With r2SCAN+rVV10 with HSE06 band edges, we obtain for S vacancy in InAsS4 (I-4) a (+2/+1) charge transition level above the VBM of 0.64 eV, a (+2/+1) charge transition level below the CBM of 2.29 eV, a (+1/0) charge transition level above the VBM of 0.65 eV, a (+1/0) charge transition level below the CBM of 2.29 eV, a (0/-1) charge transition level above the VBM of 2.13 eV and a (0/-1) charge transition level below the CBM of 0.81 eV.
Calculations on Zn-site In (In_Zn) in AlZn2CuTe4 (I-42m) with DD-RSH-CAM yield a (+1/-1) charge transition level above the VBM of 1.93 eV and a (+1/-1) charge transition level below the CBM of 0.81 eV.
With HSE06, we obtain for the Ca–Ge complex (Ca_Zr–Ge_Zr) in monoclinic zirconia (P21/c) (remark: the host may rearrange around Ca_Zr–Ge_Zr(0)) a (0/-2) charge transition level above the VBM of 1.51 eV and a (0/-2) charge transition level below the CBM of 3.70 eV.
With r2SCAN+rVV10 with HSE06 band edges, we obtain for S-site F (F_S) in DyPSe3S (P-1) (remark: 4f levels left out) a (0/-1) charge transition level above the VBM of 1.13 eV and a (0/-1) charge transition level below the CBM of 1.00 eV.
With r2SCAN with HSE06 band edges, we obtain for a native F interstitial (F_i) in MoRb2O2F4 (Ama2) a (+1/0) charge transition level above the VBM of 0.92 eV, a (+1/0) charge transition level below the CBM of 4.20 eV, a (0/-1) charge transition level above the VBM of 2.78 eV and a (0/-1) charge transition level below the CBM of 2.33 eV.
Calculations on a native Sr interstitial (Sr_i) in ordered Sr0.8Ca0.2O (I4/m) with r2SCAN with HSE06 band edges (remark: further charges may be stable) yield a (+2/0) charge transition level above the VBM of 4.71 eV and a (+2/0) charge transition level below the CBM of 0.18 eV.
With DD-RSH-CAM, we obtain for a Se antisite on the W site (Se_W) in ordered WSe0.5S1.5 (Pm) (crystallographic site 1a located at 0, 0, 0) a (+1/0) charge transition level above the VBM of 0.01 eV, a (+1/0) charge transition level below the CBM of 1.55 eV, a (0/-1) charge transition level above the VBM of 0.83 eV, a (0/-1) charge transition level below the CBM of 0.73 eV, a (-1/-2) charge transition level above the VBM of 1.41 eV and a (-1/-2) charge transition level below the CBM of 0.15 eV.
With HSE06, we obtain for O-site N (N_O) in Pb3GeO5 (P21) (crystallographic site 2a located at 0.33, 0.09, 0.31) a (0/-1) charge transition level above the VBM of 0.94 eV and a (0/-1) charge transition level below the CBM of 2.36 eV.
With HSE06, we obtain for a native Nb interstitial (Nb_i) in Nb2Ca4O9 (P21/c) a (+5/+4) charge transition level above the VBM of 3.46 eV, a (+5/+4) charge transition level below the CBM of 1.49 eV, a (+4/+3) charge transition level above the VBM of 3.46 eV, a (+4/+3) charge transition level below the CBM of 1.49 eV, a (+3/+1) charge transition level above the VBM of 4.13 eV and a (+3/+1) charge transition level below the CBM of 0.81 eV.
Calculations on the Pt–Si complex (Pt_Si–Si_i) in c-silicon with HSE06 (remark: Pt_Si–Si_i(+1) has rearranged away from the named sites; Pt_Si–Si_i(0) has rearranged away from the named sites) yield a (+1/0) charge transition level above the VBM of 0.04 eV and a (+1/0) charge transition level below the CBM of 1.11 eV.
Calculations on the O vacancy (V_O) in magnesium pyrosulfate (P-1) (site multiplicity 2, Wyckoff letter i, coordinates 0.22, 0.52, 0.86) with DD-RSH-CAM (remark: From another starting structure this defect rearranged the whole cell, so a lower form exists, its energies are upper limits, and its levels may be wrong) yield a (-1/-2) charge transition level above the VBM of 8.17 eV and a (-1/-2) charge transition level below the CBM of 3.27 eV.
With HSE06, we obtain for Be on Ge's site in Ag2BeGeS4 (I-4) a (+1/0) charge transition level above the VBM of 0.20 eV, a (+1/0) charge transition level below the CBM of 2.46 eV, a (0/-1) charge transition level above the VBM of 0.93 eV, a (0/-1) charge transition level below the CBM of 1.73 eV, a (-1/-2) charge transition level above the VBM of 0.93 eV and a (-1/-2) charge transition level below the CBM of 1.73 eV.
With DD-RSH-CAM, we obtain for Ba-site La (La_Ba) in Bi2MgBa2 (Cmc21) (crystallographic site 4a located at 0, 0.03, 0) (remark: further charges may be stable) a (+1/0) charge transition level above the VBM of 1.06 eV and a (+1/0) charge transition level below the CBM of 0.00 eV.
With r2SCAN with HSE06 band edges, we obtain for Tm on Zn's site in MgZnO2 (P3m1) (remark: 4f levels left out) a (+1/0) charge transition level above the VBM of 3.46 eV and a (+1/0) charge transition level below the CBM of 0.08 eV.
With r2SCAN+rVV10 with HSE06 band edges, we obtain for an interstitial H atom (H_i) in Cd2AsCl2 (P21/c) a (+1/-1) charge transition level above the VBM of 0.79 eV and a (+1/-1) charge transition level below the CBM of 1.11 eV.
Calculations on Bi-site O (O_Bi) in BiMgBaF (P4/nmm) with HSE06 yield a (+1/0) charge transition level above the VBM of 1.34 eV and a (+1/0) charge transition level below the CBM of 0.16 eV.